Calculated properties

With r2SCAN+rVV10 with HSE06 band edges, we obtain for orthorhombic germanium monosulfide (100) on top of trigonal BaMg2As2(10-11) a VBO (GeS relative to BaMg2As2) of -0.42 eV and a CBO (GeS relative to BaMg2As2) of -0.31 eV.
With r2SCAN+rVV10 with HSE06 band edges, we obtain for orthorhombic Bi2TeO6(010) on top of orthorhombic Y3TaO7(010) a VBO (Bi2TeO6 relative to Y3TaO7) of 0.11 eV and a CBO (Bi2TeO6 relative to Y3TaO7) of -1.99 eV.